DFT results

Within r²SCAN+rVV10, monoclinic BiZrO3(IO3) in P21/c is found to have a unit cell volume (36 atoms) of 490.0 Å³ and a volume per atom of 13.61 Å³. Within r²SCAN, tetragonal ZnGa2SnN4 in I-4 is found to have a unit cell volume of 197.8 Å³ and a number of formula units Z of 2. Within GFN1-xTB (tight binding), monoclinic CoPtNi6Si8 in Pm (remark: doubtful: it relaxed to a cell whose proportions differ from the given one's by over 8%) is found to have a unit cell volume (Z = 1) of 222.5 Å³. ZrCr5Ga2 in P-4m2 was studied in r²SCAN, where its unit cell volume equals 106.5 Å³, its number of atoms in the cell equals 8 and its volume per atom equals 13.31 Å³. cubic manganese hexafluorozirconate in Fm-3m was studied in r²SCAN, where its unit cell volume equals 558.1 Å³ and its number of atoms in the cell equals 32. orthorhombic Co2NiCu3Zn3Al3 in Cmm2 was studied in GGA-PBEsol, where its unit cell volume equals 287.9 Å³ and its number of formula units Z equals 2. Within r²SCAN+rVV10, rhombohedral NaBaTiNbO6 in R3m is found to have a unit cell volume (hexagonal axes, 30 atoms) of 377.1 Å³. Within GGA-PBE, trigonal yttrium orthoaluminate in P3m1 is found to have a unit cell volume of 63.08 Å³, a number of formula units Z of 1 and a volume per atom of 12.62 Å³. Within r²SCAN+rVV10, monoclinic tin(II) iodide in C2/m is found to have a unit cell volume of 690.7 Å³, a number of formula units Z of 6 and a volume per atom of 38.37 Å³. monoclinic Co2Ru5 in Cm was studied in r²SCAN, where its unit cell volume equals 1968 Å³ and its number of formula units Z equals 22. Within PET-OMat-S (machine-learned potential), monoclinic HfZr2Fe7Co2 in C2 is found to have a unit cell volume of 327.8 Å³ and a number of atoms in the cell of 24. Within r²SCAN, monoclinic Cu2Ag5Au5 in C2/m is found to have a unit cell volume (24 atoms) of 395.5 Å³. Within LDA, trigonal Ge3As4 in P31c is found to have a unit cell volume of 658.2 Å³, a number of atoms in the cell of 28 and a volume per atom of 23.51 Å³. Within SevenNet-l3i5 (machine-learned potential), orthorhombic Ge2ZrTiO8 in C222 is found to have a unit cell volume of 292.7 Å³, a number of formula units Z of 2 and a volume per atom of 12.20 Å³. Within r²SCAN+rVV10, RbCuIrBr6 in C2 is found to have a unit cell volume of 565.2 Å³ and a number of atoms in the cell of 18. Within PET-OMAD-S (machine-learned potential), hexagonal yttrium monotelluride in P-6m2 is found to have a unit cell volume of 56.58 Å³ and a number of formula units Z of 1. tetragonal V2Mo in I4/mmm was studied in r²SCAN+SOC, where its unit cell volume (6 atoms) equals 83.67 Å³. Within r²SCAN, orthorhombic Ba3MgZn7 in Cmcm is found to have a unit cell volume of 1206 Å³ and a number of formula units Z of 4. Within GGA-PBE, rhombohedral Zr7Ge2As2Te6 in R-3m is found to have a unit cell volume (hexagonal axes) of 1333 Å³ and a number of formula units Z of 3. Within r²SCAN+rVV10, monoclinic Ag2TaF8 in C2/m is found to have a unit cell volume of 314.4 Å³ and a number of formula units Z of 2. monoclinic YLu3O3S3 in Pm was studied in GGA-PBEsol, where its unit cell volume (10 atoms) equals 178.1 Å³ and its volume per atom equals 17.81 Å³. Within MS-PBEl, tetragonal BaMgPF in P4/nmm is found to have a unit cell volume (Z = 2) of 181.9 Å³. Within r²SCAN+U, triclinic sodium tetrafluoroferrate in P-1 is found to have a unit cell volume of 237.2 Å³, a number of atoms in the cell of 18 and a volume per atom of 13.18 Å³. tetragonal ordered Ge0.2Si0.8 in I41/amd was studied in GFN1-xTB (tight binding), where its unit cell volume equals 448.6 Å³ and its number of atoms in the cell equals 20. monoclinic LaHf2Zn3In6 in C2/m was studied in SOGGA, where its unit cell volume equals 492.9 Å³, its number of formula units Z equals 2 and its volume per atom equals 20.54 Å³. monoclinic Hf9N10 in P2/m was studied in r²SCAN, where its unit cell volume (Z = 1) equals 230.5 Å³. orthorhombic CsTmCdTe3 in Cmcm was studied in r²SCAN+rVV10, where its unit cell volume equals 870.7 Å³, its number of atoms in the cell equals 24 and its volume per atom equals 36.28 Å³. Within PET-MAD-S 1.6 (machine-learned potential), orthorhombic In5P4Sb in Imm2 is found to have a unit cell volume of 546.4 Å³ and a number of formula units Z of 2. Within r²SCAN, Mg2Cr5C3 in P21/m is found to have a unit cell volume of 925.6 Å³ and a number of formula units Z of 8. fcc copper was studied in GGA-PBEsol, where its unit cell volume (4 atoms) equals 45.36 Å³ and its volume per atom equals 11.34 Å³. RbHg2BO3F2 in R32 was studied in GGA-PBE, where its unit cell volume (hexagonal axes) equals 599.1 Å³ and its number of atoms in the cell equals 27. MnCO3 in Pnma was studied in r²SCAN+U, where its unit cell volume (20 atoms) equals 212.8 Å³ and its volume per atom equals 10.64 Å³.